Computed values

GePd3Si2Ti3 in P-62m, hexagonal; r2SCAN; volume of the unit cell: 136.0 Å³; number of formula units Z: 1
RbCrHfF7 in Cmc21; r2SCAN+U; volume of the unit cell: 595.6 Å³; number of atoms in the cell: 40
PaSn4 in I4/m, tetragonal; r2SCAN; volume of the unit cell: 256.6 Å³; number of formula units Z: 2; volume per atom: 25.66 Å³
Ga3NiPt2Zr3 in P-62m, hexagonal; r2SCAN; unit cell volume: 152.3 Å³; number of formula units Z: 1
In2N4ScY in Pmm2, orthorhombic; PBEsol; volume of the conventional unit cell (8 atoms): 101.3 Å³
Ba3HgO9Ta2 in P-3m1, trigonal; r2SCANh; unit cell volume (15 atoms): 221.5 Å³
CrNi15Al4 in P4/mmm; PBE; volume of the unit cell (20 atoms): 223.6 Å³
Mn9FeGa16 in R3m; PBE; unit cell volume (hexagonal axes, Z = 3): 1131 Å³